VCrF7 in No. 20
functional: r²SCAN+U+rVV10
ρ: 3.81 g/cm³
E_hull (compound itself excluded from the hull): 13 meV/atom

CsKCeF6 in P-31c
functional: r2SCAN meta-GGA
formation enthalpy: -3.6 eV per atom

monoclinic TiO in C2/m, at 600 K
functional: r²SCAN+U
κph: 9.6 W/(m·K)
lattice contribution to thermal conductivity in the isotopically pure limit: 9.7 W/(m·K)
κ_lat (grain size 100 nm): 6.8 W/(m·K)
thermal diffusivity α (lattice only): 2.8 mm²/s
isochoric heat capacity per unit volume: 3.49 MJ/(m³ K)
heat-capacity-weighted anharmonic linewidth (% of frequency): 1.7

SnPrNaSe3 in No. 44
functional: r²SCAN+rVV10
K0: 43 GPa

PuPbLiCl6 in No. 163
functional: r²SCAN+U
total magnetic moment per atom: 0.6 Bohr magnetons per atom

Ga2Zn4Ag3 in No. 156
functional: r2SCAN meta-GGA
imaginary part of the interband dielectric function at 0.5 eV: 137
imaginary part of the interband dielectric function at 0.75 eV: 107
imaginary part of the interband dielectric function at 1 eV: 60
imaginary part of the interband dielectric function at 1.25 eV: 39
imaginary part of the interband dielectric function at 1.5 eV: 33
imaginary part of the interband dielectric function at 2 eV: 22

CrAgP2Se6 in No. 5
functional: r²SCAN+rVV10
elastic tensor component C46: -0.6 GPa

Cu (111)/K2S (111)
functional: r²SCAN+rVV10
remark: this method failed a lab check: work of separation
W_sep: 0.401 J/m²

Fe2Nb4N(100) surface in No. 227, half a plane of Nb termination above Nb
functional: r2SCAN meta-GGA
specific surface energy: 3.0 J/m²

InAu2Ag2MgSc2 in No. 115
functional: r2SCAN meta-GGA
Mg–Au nearest-neighbor distance: 2.85 angstrom
Sc–Au nearest-neighbor distance: 2.85 angstrom
Sc–Ag nearest-neighbor distance: 2.88 angstrom
Ag–In nearest-neighbor distance: 2.93 angstrom

Bi3O2SeSCl in No. 107
functional: r2SCAN meta-GGA
total magnetic moment per atom: 0.0 Bohr magnetons per atom

MgGa2SiAs4 in I-42m, (110) surface
functional: r2SCAN meta-GGA
specific surface energy: 0.7 J/m²

La4GaC in Cmc21
functional: r2SCAN meta-GGA
formation enthalpy: -0.3 eV per atom

CsLuTe2 in P63/mmc
functional: r²SCAN+SOC
V/N: 38 Å³ per atom

Sr2Li3C6O6N6F in No. 176
functional: r2SCAN meta-GGA
K0: 71 GPa

Al4ZnIr5 in No. 123
functional: r2SCAN meta-GGA
ε1 at 633 nm: 1.5
ε″(633 nm): 15

diamond cubic elemental silicon, Li_i-Ge_Si pair
functional: HSE06 hybrid DFT
total spin moment for q = +1: 0 Bohr magnetons

KTe3O6F in R-3, Rb substituting for K, 1 in 4
functional: RS-DDH
calculated largest gap near EF: 5.286 eV
calculated energy gap between occupied and unoccupied states: 5.286 eV

CaY2Ni4Ga2 in C2/m
functional: r2SCAN meta-GGA
small-sphere absorption in water over the 400–700 nm range: 20 μm²/μm³
small-sphere absorption in water over the 700–1350 nm range: 5.8 μm²/μm³

C8H10O8P2U in P21/c, at 300 K
functional: r²SCAN+rVV10
phonon frequency below which 50% of the heat is carried: 31 cm^-1
phonon frequency below which 90% of the heat is carried: 164 cm^-1

VTi2Se4 in No. 8
functional: r2SCAN meta-GGA
cohesive energy Ec: 4.71 eV per atom
ρ: 5.46 g/cm³

wolframite-type manganese(II) molybdate
functional: r2SCAN meta-GGA
energy lowering from the most stable collinear to a spiral spin structure: 0.0 meV per magnetic atom
turn angle per unit length of the magnetic spiral: 0 ° per nm
angle away from parallel or antiparallel alignment for the spiral's nearest rotating spins: 0.00 degrees
fraction of the spin-twist energy cost canceled by competing exchange interactions: 25 %

chromium sesquiselenide (Cr2Se3) in No. 167
functional: r2SCAN meta-GGA
total magnetic moment per atom: 1.2 Bohr magnetons per atom

InFeZnO4 in No. 91
functional: r²SCAN+U
maximum local magnetic moment: 4.02 Bohr magnetons
saturation magnetisation μ_0M_s: 0.00 T
magnetic energy difference ΔE = E_other − EFM (lowest-energy other order): -6 meV per magnetic atom